[r2SCAN] Zn2Fe2S5 (P1): unit-cell volume = 370.8 Å³, number of formula units Z = 2, volume per atom = 20.60 Å³
[r2SCAN] vanadium(III) sulfide (V₂S₃) (#14): unit cell volume (40 atoms) = 688.8 Å³